DFT results

r2SCAN+rVV10 run on V₂TaTe₆ (space group C2/m) finished: second-order elastic constant C11 = 35.8 GPa, second-order elastic constant C12 = 12.7 GPa, second-order elastic constant C13 = 14.3 GPa, second-order elastic constant C22 = 81.7 GPa, second-order elastic constant C23 = 22.8 GPa, second-order elastic constant C33 = 82.5 GPa
r2SCAN+rVV10 run on AlAg₂SbSe₄ (space group P1) finished: second-order elastic constant C45 = -0.5 GPa, second-order elastic constant C46 = -0.5 GPa, second-order elastic constant C56 = -0.2 GPa
r2SCAN meta-GGA run on ferruccite (NaBF₄) (space group Cmcm) finished: second-order elastic constant C44 = 17.2 GPa, second-order elastic constant C55 = 3.9 GPa, second-order elastic constant C66 = 14.9 GPa
r2SCAN meta-GGA run on InNi₂Tm₄Ge₄ (space group C2/m) finished: second-order elastic constant C46 = 6.3 GPa
r2SCAN+rVV10 run on AlK₃P₂ (space group P1̄) finished: second-order elastic constant C44 = 12.3 GPa, second-order elastic constant C55 = 13.4 GPa, second-order elastic constant C66 = 10.1 GPa, second-order elastic constant C14 = 2.2 GPa, second-order elastic constant C15 = 0.3 GPa, second-order elastic constant C16 = 4.7 GPa
r2SCAN meta-GGA run on VNbO₅ (space group P4/nmm) finished: second-order elastic constant C11 = 236 GPa, second-order elastic constant C12 = 64.0 GPa, second-order elastic constant C13 = 54.6 GPa, second-order elastic constant C33 = 100 GPa, second-order elastic constant C44 = 37.5 GPa, second-order elastic constant C66 = 47.0 GPa
r2SCAN meta-GGA run on AlAgLa₂S₅ (space group Cmc2₁) finished: second-order elastic constant C11 = 147 GPa, second-order elastic constant C12 = 50.4 GPa, second-order elastic constant C13 = 49.7 GPa, second-order elastic constant C22 = 77.2 GPa, second-order elastic constant C23 = 48.8 GPa, second-order elastic constant C33 = 96.2 GPa
r2SCAN meta-GGA run on SnIn₂Pd₄Ba (space group R3̄m) finished: second-order elastic constant C11 = 119 GPa, second-order elastic constant C12 = 84.9 GPa, second-order elastic constant C13 = 40.5 GPa, second-order elastic constant C33 = 80.7 GPa, second-order elastic constant C44 = 18.5 GPa, second-order elastic constant C14 = -2.9 GPa
r2SCAN+rVV10 run on C₂₈H₂₀Fe₂N₄O₂₀Sr (space group P1̄) finished: second-order elastic constant C11 = 31.4 GPa, second-order elastic constant C12 = 19.8 GPa, second-order elastic constant C13 = 15.7 GPa, second-order elastic constant C22 = 38.9 GPa, second-order elastic constant C23 = 21.6 GPa, second-order elastic constant C33 = 57.6 GPa
r2SCAN+rVV10 run on V2S (space group P4/nmm) finished: second-order elastic constant C11 = 307 GPa, second-order elastic constant C12 = 81.8 GPa, second-order elastic constant C13 = 20.9 GPa, second-order elastic constant C33 = 67.9 GPa, second-order elastic constant C44 = 31.9 GPa, second-order elastic constant C66 = 132 GPa
r2SCAN+rVV10 run on PtC₈H₁₂S₄ (space group P1̄) finished: second-order elastic constant C11 = 20.5 GPa, second-order elastic constant C12 = 5.4 GPa, second-order elastic constant C13 = 4.9 GPa, second-order elastic constant C22 = 27.2 GPa, second-order elastic constant C23 = 14.2 GPa, second-order elastic constant C33 = 18.4 GPa
r2SCAN+rVV10 run on C₂₆H₂₄N₂O₆ (space group P1̄) finished: second-order elastic constant C44 = 5.0 GPa, second-order elastic constant C55 = 2.6 GPa, second-order elastic constant C66 = 7.5 GPa, second-order elastic constant C14 = 0.3 GPa, second-order elastic constant C15 = 0.5 GPa, second-order elastic constant C16 = -1.4 GPa
r2SCAN meta-GGA run on CaPtAl2 (space group Cmcm) finished: second-order elastic constant C44 = 38.3 GPa, second-order elastic constant C55 = 78.4 GPa, second-order elastic constant C66 = 38.8 GPa
r2SCAN meta-GGA run on Rh₂NiCr (space group P4/mmm) finished: second-order elastic constant C11 = 328 GPa, second-order elastic constant C12 = 145 GPa, second-order elastic constant C13 = 147 GPa, second-order elastic constant C33 = 298 GPa, second-order elastic constant C44 = 159 GPa, second-order elastic constant C66 = 161 GPa
r2SCAN meta-GGA run on Mg2Rh6N (space group Fm-3m) finished: second-order elastic constant C11 = 303 GPa, second-order elastic constant C12 = 164 GPa, second-order elastic constant C44 = 116 GPa
r2SCAN meta-GGA run on LaHo3S6 (space group P21/m) finished: second-order elastic constant C46 = -1.1 GPa